V3Ta2Si in No. 194 by r²SCAN => volume of the conventional unit cell (Z = 2) 175.2 Å³
Ru2CdO6 in No. 136 by r²SCAN => unit cell volume (Z = 2) 206.6 Å³
Al4Ru5Nb in No. 123 by PET-OMat-S (machine-learned potential) => unit-cell volume 141.4 Å³, number of atoms in the cell 10
Zr2AuCu in P4/mmm by r²SCAN => cell volume (4 atoms) 74.31 Å³
Ag2InSeS2 in Cc by PBEsol => unit cell volume 579.8 Å³, number of formula units Z 4
LaBiO4 in Cmc21 by r²SCAN => conventional cell volume 360.5 Å³, number of atoms in the cell 24, volume per atom 15.02 Å³
CrMo2Sc in No. 10 by PBEsol => unit cell volume 60.77 Å³, number of atoms in the cell 4, volume per atom 15.19 Å³
Ag2Cu in No. 69 by r2SCAN+D3(BJ)+SOC (remark: doubtful: the cells may differ in a second way, such as a distortion that only some of them made, so their differences needn't come from the stated change) => conventional cell volume (12 atoms) 179.7 Å³, volume per atom 14.98 Å³
InPt2Zn in No. 25 by PBEsol => cell volume 63.17 Å³, number of formula units Z 1
HfCo7 in P-6m2 by HSE06 (remark: doubtful: it relaxed to a cell whose proportions differ from the given one's by over 8%) => conventional cell volume (Z = 1) 102.9 Å³
AlRh2Li in No. 225 by LAK => conventional cell volume (16 atoms) 210.3 Å³, volume per atom 13.14 Å³
PdNi2 in P-3m1 by PBE => cell volume 37.83 Å³, number of formula units Z 1